{"compound": "triclinic FeV2P3O12", "space_group": "P-1", "method": "hybrid DFT (HSE06)", "calculated minimum vertical gap between the valence and conduction bands [eV]": 1.43}
{"compound": "rhombohedral ZnPrPO", "method": "hybrid DFT (HSE06)", "remark": "4f levels left out", "calculated minimum vertical gap between the valence and conduction bands [eV]": 1.98}
{"compound": "monoclinic AlBeNaTe3", "space_group": "Cc", "method": "hybrid DFT (HSE06)", "calculated minimum vertical gap between the valence and conduction bands [eV]": 3.25, "calculated band-gap energy (incl. SOC) [eV]": 2.86}
{"compound": "triclinic Cs3Mo4O16P3", "space_group": "P1", "method": "hybrid DFT (HSE06)", "calculated minimum vertical gap between the valence and conduction bands [eV]": 1.50}
{"compound": "monoclinic Ca3Hf2Ge2Mo3O20", "space_group": "C2/c", "method": "hybrid DFT (HSE06)", "calculated minimum vertical gap between the valence and conduction bands [eV]": 4.66, "crystal density [g/cc]": 5.80, "energy relative to competing phases [meV per atom]": 36}
{"compound": "C12H16Cl2O2", "space_group": "P21/c", "method": "hybrid DFT (HSE06)", "calculated minimum vertical gap between the valence and conduction bands [eV]": 4.48, "calculated band-gap energy (incl. SOC) [eV]": 4.47}
{"compound": "orthorhombic Sr2OIF", "space_group": "Cmme", "method": "hybrid DFT (HSE06)", "calculated minimum vertical gap between the valence and conduction bands [eV]": 4.26, "calculated band-gap energy (incl. SOC) [eV]": 4.22, "calculated Eg^dir (with SOC) [eV]": 4.22}
{"compound": "monoclinic C17H12O5", "space_group": "P21", "method": "r2SCAN+rVV10", "calculated minimum vertical gap between the valence and conduction bands [eV]": 2.43}
{"compound": "Li2CuSb", "space_group": "P4/nmm", "method": "hybrid DFT (HSE06)", "calculated minimum vertical gap between the valence and conduction bands [eV]": 0.98}
{"compound": "tetragonal ZrF4", "space_group": "I41/amd", "method": "r2SCAN+rVV10", "calculated minimum vertical gap between the valence and conduction bands [eV]": 6.52}
{"compound": "rhombohedral Sb2Te3", "space_group": "R-3m", "method": "hybrid DFT (HSE06)", "calculated minimum vertical gap between the valence and conduction bands [eV]": 0.43}
{"compound": "cubic RuVLiSi", "space_group": "F-43m", "method": "DFT (r2SCAN)", "calculated minimum vertical gap between the valence and conduction bands [eV]": 1.05}
{"compound": "triclinic Ga2BaGeS6", "space_group": "P1", "experiment": "Ga2BaGeS6 (trigonal, R3): band gap 3.26 eV", "method": "hybrid DFT (HSE06)", "calculated minimum vertical gap between the valence and conduction bands [eV]": 3.92}
{"compound": "orthorhombic Sb2O5", "space_group": "Pbam", "experiment": "Sb2O5 (phase not stated): band gap 3.0 eV (anodic passive film on the metal)", "method": "DFT (r2SCAN)", "calculated minimum vertical gap between the valence and conduction bands [eV]": 0.94, "calculated band-gap energy (incl. SOC) [eV]": 0.15}
{"compound": "monoclinic Zr2S5", "space_group": "P21/m", "method": "r2SCAN+rVV10", "calculated minimum vertical gap between the valence and conduction bands [eV]": 1.40}
{"compound": "monoclinic ScNa3Sb2Se6", "space_group": "C2/m", "method": "hybrid DFT (HSE06)", "calculated minimum vertical gap between the valence and conduction bands [eV]": 2.01, "calculated band-gap energy (incl. SOC) [eV]": 1.64, "calculated Eg^dir (with SOC) [eV]": 1.94}